{"formula": "MnCo3Pd", "sg": "Imm2", "xc": "MACE-MPA-0 (machine-learned potential)", "conventional cell volume [Å³]": 123.2, "number of formula units Z": 2}
{"formula": "Ag5Cu4", "sg": "I4/mmm", "xc": "DFT (r2SCAN)", "unit cell volume [Å³]": 267.0, "number of atoms in the cell": 18}